MnPd6Sb2 (C2/m); r2SCAN meta-GGA; unit-cell volume: 293.6 Å³; number of atoms in the cell: 18
CrGa2MgRh4 (P4/mmm); HISS; unit cell volume (Z = 1): 108.5 Å³; volume per atom: 13.57 Å³